Computed values

(PHF2)(HPOF2) (space group P-1, triclinic)
functional: r2SCAN+rVV10
unit cell volume: 245.5 Å³
number of atoms in the cell: 18

fcc Fe (space group Fm-3m)
functional: r2SCAN
remark: not the ground state; doubtful
unit cell volume (4 atoms): 48.74 Å³

CrTiCl4 (space group C2/c, monoclinic)
functional: r2SCAN+U+rVV10
unit cell volume (24 atoms): 554.4 Å³
volume per atom: 23.10 Å³

Ca2Al3 (space group Fdd2)
functional: optB88-vdW
unit cell volume (Z = 8): 979.0 Å³